DFT results

- orthorhombic Rh1 W1 (Pmma): GGA-PBEsol unit cell volume (Z = 2) 57.76 Å³
- hexagonal Nb1 Ru5 (P-62m): GGA-PBEsol unit cell volume (6 atoms) 83.90 Å³
- orthorhombic Ag1 Se1 (Cmcm): r2SCAN meta-GGA unit cell volume (Z = 12) 599.8 Å³, volume per atom 24.99 Å³
- hexagonal S2 Si1 (P6222): r2SCAN meta-GGA unit cell volume (Z = 3) 236.7 Å³, volume per atom 26.30 Å³
- Li2PbSnS4 (I-42m): r2SCAN+rVV10 unit cell volume (Z = 2) 349.9 Å³
- monoclinic H3 Li2 O3 Rb1 (P21/m): r2SCAN meta-GGA unit cell volume (Z = 2) 181.4 Å³, volume per atom 10.08 Å³
- rhombohedral Hf5 Mg3 N8 (R-3m): r2SCAN meta-GGA unit cell volume (hexagonal axes) 539.0 Å³, number of formula units Z 3, volume per atom 11.23 Å³
- monoclinic Ge1 Hf2 Pt2 Sn1 (Pm): r2SCAN meta-GGA unit cell volume 487.0 Å³, number of formula units Z 4, volume per atom 20.29 Å³
- orthorhombic Ca1 In1 Rh1 (Pnma): GGA-PBE unit cell volume 268.2 Å³, number of formula units Z 4, volume per atom 22.35 Å³
- orthorhombic La2 O6 Rh1 Y1 (Pmc21): r2SCAN meta-GGA unit cell volume 1116 Å³, number of formula units Z 8
- SrTiO3 (Amm2): GGA-PBEsol unit cell volume 118.6 Å³, number of formula units Z 2
- orthorhombic Cd1 Ge1 O4 Zn1 (Pmma): MACE-MPA-0 (machine-learned potential) unit cell volume (14 atoms) 171.3 Å³, volume per atom 12.24 Å³
- MnCu14Al (P4/mmm): GGA-PBEsol unit cell volume (16 atoms) 186.3 Å³, volume per atom 11.64 Å³
- cubic O24 Pb8 Si1 Ti7 (Pm-3m): HSE06 hybrid DFT unit cell volume 473.2 Å³, number of atoms in the cell 40
- Ho2InGe2 (P4/mbm): r2SCAN meta-GGA unit cell volume 222.3 Å³, number of formula units Z 2
- tetragonal Ac1 Ga3 Zn1 (I4mm): r2SCAN+rVV10 unit cell volume (10 atoms) 207.2 Å³